DFT results

HgZnS2 (space group P3m1) by PBE+D4 -> unit cell volume (4 atoms) 90.08 Å³
trigonal BaSi2 (space group P-3m1) by OFR2 -> conventional cell volume 74.82 Å³, number of formula units Z 1
germanium ditelluride (GeTe2) (space group P21/c) by r²SCAN+D3(BJ) -> conventional cell volume (12 atoms) 401.2 Å³
Ge6SSe3Te2 (space group C2/m) by r²SCAN+rVV10 -> unit cell volume (24 atoms) 552.3 Å³
NiCu3 (space group P4/mmm) by PET-OMat-S (machine-learned potential) -> unit cell volume (Z = 1) 45.88 Å³
PdS2F (space group C2221) by HISS -> unit cell volume (Z = 4) 262.7 Å³, volume per atom 16.42 Å³
Ga4V2O9 (space group C2/c) by r²SCAN+U -> cell volume (Z = 4) 591.6 Å³, volume per atom 9.860 Å³
C11H15Cl2NO6 (space group P-1) by r²SCAN+rVV10 -> unit cell volume 647.5 Å³, number of formula units Z 2